Simulation summary

With r2SCAN with HSE06 band edges, we obtain for fluorine on the oxygen site (FO) in BaGe4O9 in P321 (site 6g at 0.11 0.79 0.69, in the growth that favours it most) a formation energy with Fermi level in mid gap of 0.34 eV.
Calculations on carbon on the antimony site (CSb) in Ga3AlSb4 in P-43m with r2SCAN+rVV10 with HSE06 band edges yield a transition level above valence band (0/-1) of 0.02 eV and a transition level below conduction band (0/-1) of 1.04 eV.
Calculations on F-43m ZrCoBi(100) covered by Fm-3m ScN(100) with r2SCAN+rVV10 with HSE06 band edges yield a valence offset (film less substrate) of 0.383 eV and a conduction offset (film less substrate) of 0.0106 eV.
Calculations on the (110) surface of CuFeSe2 in P-42m (ending in half a plane of FeSe over CuSe) with r2SCAN meta-GGA yield a moment within spheres of topmost atoms (Fe) of 3.39 μB.
Calculations on BaPd4Zn8 in I4/mmm with r2SCAN meta-GGA yield a reflectance (450 nm) of 51 %, a reflectance (550 nm) of 66 %, a reflectance (633 nm) of 67 % and a reflectance (650 nm) of 67 %.
Calculations on CaPtAl2Si in I4mm with r2SCAN meta-GGA yield a mean Bader charge (Ca) of 1.42 e, a mean Bader charge (Pt) of -3.15 e, a mean Bader charge (Al) of 1.81 e and a mean Bader charge (Si) of -1.89 e.
With HSE06 + spin-orbit coupling, we obtain for SnSe2 in Fd-3m a undoped Seebeck coefficient (600 K) of -298 μV/K and a undoped Seebeck coefficient (900 K) of -243 μV/K.
Calculations on the Co5Pt6Ni(001) surface in Immm (5.6 Å film) with DFT (PBEsol) yield a magnetic moment of 1.11 μB per atom.
Calculations on Mg2Ta2O7 in C2/m with r2SCAN meta-GGA yield a static dielectric constant of 14.0.
Calculations on Zn7Se5Te2 in R3m with r2SCAN meta-GGA yield a lattice constant a of 4.101 Å, a lattice constant c of 70.23 Å, a density of 5.395 g/cm³ and a mean distance to the nearest neighbour of 2.476 Å.
Calculations on hexagonal La2O3 in P-3m1 (+1% uniaxial strain along [1-100]) with vdW-DF-cx yield an energy relative to the unstrained cell of 0.564 meV/atom and a uniaxial stress, positive in tension of 1.116 GPa.
Calculations on Zr4AuZn5 in C2/m with r2SCAN meta-GGA yield a shear modulus of 52.5 GPa, a Young's modulus of 137 GPa, a Poisson ratio of 0.31, a density of 8.25 g/cm³, a hydrostatic bulk modulus of 117 GPa and a universal anisotropy index of 0.91.
With r2SCAN+U, we obtain for AgMo(SO4)2 in C2/m an elastic constant (C11) of 71.5 GPa, an elastic constant (C12) of 36.8 GPa, an elastic constant (C13) of 25.1 GPa, an elastic constant (C22) of 139 GPa, an elastic constant (C23) of 54.1 GPa and an elastic constant (C33) of 64.2 GPa.
With HSE03, we obtain for KICl2 in R-3m (remark: without LO-TO splitting) a highest zone-center phonon of 266 cm⁻¹.
With r2SCAN meta-GGA, we obtain for the Hf5Al3C(21-31) surface in P6_3/mcm a surface energy of 2.09 J/m².
With r2SCAN meta-GGA, we obtain for NiGaS2 in R3m a mean Bader basin volume (Ni) of 12.9 Å³, a mean Bader basin volume (Ga) of 12.9 Å³ and a mean Bader basin volume (S) of 22.3 Å³.